Computed values

When HfNi2Al5 (space group I4/mmm) (-3% biaxial strain parallel to (001)) is calculated with r2SCAN, the strain component in the direction normal to (001) is 2.190 %.